r2SCAN+rVV10 with HSE06 band edges predicts that O on F's site in In2GaF5 in C2/c (site 4e at 0 0.84 0.25) has a no-phonon line energy for electron trapping by the defect in charge state 0 of 2.08 eV, a reorganization energy for electron capture by the q = 0 defect of 1.41 eV, a mean phonon energy E_ph for capture of an electron by the 0 charge state of 31 meV, a lower bound on the Huang–Rhys factor S for electron capture in charge state 0 of 45.5 and a classical barrier for electron capture by multiphonon emission at a center of charge 0 of 0.08 eV.
r2SCAN with HSE06 band edges predicts that Ba vacancy in BaAl4O7 in Pmn21 has a no-phonon line energy for electron trapping by the defect in charge state -1 of 3.81 eV, a reorganization energy for electron capture by the q = -1 defect of 1.40 eV, a mean phonon energy E_ph for capture of an electron by the -1 charge state of 74 meV, a classical barrier for electron capture by multiphonon emission at a center of charge -1 of 1.04 eV, an emission peak energy for radiative electron capture in charge state -1 of 2.42 eV and an emission FWHM at 300 K for electron capture in charge state -1 of 0.80 eV.
r2SCAN+rVV10 with HSE06 band edges predicts that Ni on Mg's site in AgMg2GaTe4 in I-42m has a zero-phonon line energy E_ZPL for capture of a hole by the defect with charge -1 of 1.33 eV, a relaxation energy for hole capture in charge state -1 of 0.14 eV, a mean phonon energy ħω for hole capture at q = -1 of 19 meV, a lower-bound Huang-Rhys factor for capture of a hole by the defect with charge -1 of 7.2, a classical barrier for nonradiative hole capture in charge state -1 of 2.54 eV and a PL band maximum ħω_max for radiative capture of a VBM hole in charge state -1 of 1.19 eV.
r2SCAN with HSE06 band edges gives interstitial Ga in alpha-GaPO4 in P3121 (remark: further charges may be stable) a no-phonon line energy for electron trapping by the defect in charge state +3 of 3.92 eV, a reorganization energy for electron capture by the q = +3 defect of 1.74 eV, a mean phonon energy E_ph for capture of an electron by the +3 charge state of 41 meV, a lower bound on the Huang–Rhys factor S for electron capture in charge state +3 of 42.5, a classical barrier for electron capture by multiphonon emission at a center of charge +3 of 0.68 eV and an emission peak energy for radiative electron capture in charge state +3 of 2.18 eV.
r2SCAN with HSE06 band edges predicts that interstitial copper in sulvanite copper niobium sulfide in P-43m, no. 215 has a zero-phonon line energy E_ZPL for capture of a hole by the defect with charge 0 of 2.00 eV, a relaxation energy for hole capture in charge state 0 of 0.05 eV, a PL band maximum ħω_max for radiative capture of a VBM hole in charge state 0 of 1.95 eV and a FWHM at 300 K of the luminescence from hole capture by a centre of charge 0 of 0.12 eV.
r2SCAN with HSE06 band edges gives Ba on Rb's site in RbBiCr4O14 in P21/c (remark: further charges may be stable) a zero-phonon line energy E_ZPL for capture of a hole by the defect with charge 0 of 2.51 eV, a relaxation energy for hole capture in charge state 0 of 0.79 eV, a mean phonon energy ħω for hole capture at q = 0 of 79 meV, a classical barrier for nonradiative hole capture in charge state 0 of 0.94 eV, a PL band maximum ħω_max for radiative capture of a VBM hole in charge state 0 of 1.72 eV and a FWHM at 300 K of the luminescence from hole capture by a centre of charge 0 of 0.62 eV.
r2SCAN with HSE06 band edges predicts that a fluorine vacancy defect in Mg3Ba2F10 in C2/m, no. 12 (lattice site 4i, frac. coords [0.26, 0, 0.72]) has a zero-phonon line energy E_ZPL for capture of a hole by the defect with charge 0 of 7.29 eV, a relaxation energy for hole capture in charge state 0 of 1.73 eV, a mean phonon energy ħω for hole capture at q = 0 of 40 meV, a lower-bound Huang-Rhys factor for capture of a hole by the defect with charge 0 of 43.5, a classical barrier for nonradiative hole capture in charge state 0 of 4.46 eV and a PL band maximum ħω_max for radiative capture of a VBM hole in charge state 0 of 5.56 eV.
r2SCAN+rVV10 with HSE06 band edges predicts that a fluorine-for-tellurium substitution in ZnCdTe2 in P3m1, no. 156 (1a site at (0, 0, 0.38)) has a no-phonon line energy for electron trapping by the defect in charge state 0 of 1.07 eV, a mean phonon energy E_ph for capture of an electron by the 0 charge state of 9 meV and a classical barrier for electron capture by multiphonon emission at a center of charge 0 of 0.00 eV.